tetragonal As2 Ca1 Rh2 (I4/mmm) by r2SCAN → unit-cell volume 180.6 Å³, number of formula units Z 2, volume per atom 18.06 Å³
tetragonal Cu1 Hf1 Sc2 (P4/mmm) by PET-OMat-S (machine-learned potential) → volume of the conventional unit cell 80.64 Å³, number of formula units Z 1, volume per atom 20.16 Å³
rhombohedral Ba2 O1 Te1 (R-3m) by PBE → unit cell volume (hexagonal axes) 380.9 Å³, number of formula units Z 3
orthorhombic As1 Lu4 Te3 (Cmmm) by PET-OMAD-S (machine-learned potential) → volume of the unit cell 417.5 Å³, number of atoms in the cell 16, volume per atom 26.09 Å³